Simulation summary

According to r2SCAN meta-GGA, trigonal NaSc2Ti4Nb4N11 (#164) has a conventional cell volume of 231.7 Å³ and a number of atoms in the cell of 22.
At the r2SCAN meta-GGA level, RuGa2Al6 (P-62m) shows a unit cell volume of 142.1 Å³, a number of formula units Z of 1 and a volume per atom of 15.79 Å³.
According to HSEsol, monoclinic NaLaCdTeO6 (#7) has a volume of the unit cell (Z = 2) of 257.0 Å³ and a volume per atom of 12.85 Å³.
According to DFT (PBEsol), triclinic VMo3B4 (#2) has a unit cell volume (Z = 2) of 158.3 Å³.
According to r2SCAN meta-GGA, orthorhombic Mg2TaBO6 (#62) has a cell volume (Z = 4) of 396.4 Å³.
According to r2SCAN+rVV10, Ge2H12B2N2 (P21/c) has a volume of the conventional unit cell (Z = 2) of 338.7 Å³ and a volume per atom of 9.408 Å³.
According to PET-OMat-S (machine-learned potential), rhombohedral Cu2Se (#166) has a unit cell volume (hexagonal axes, 18 atoms) of 385.1 Å³ and a volume per atom of 21.39 Å³.
According to SevenNet-l3i5 (machine-learned potential), tetragonal BaRh2P2 (#139) has a volume of the conventional unit cell of 202.4 Å³, a number of atoms in the cell of 10 and a volume per atom of 20.24 Å³.